crystal & symmetry & theory & bulk modulus [GPa] \\
\hline
tetragonal Gd$_{5}$Sn$_{3}$O & I4/mcm & r2SCAN meta-GGA & 67 \\